DFT results

formula; functional; cell volume V (Z = 4) [Å³]
orthorhombic barium hydride; MACE-MPA-0 (machine-learned potential); 220.0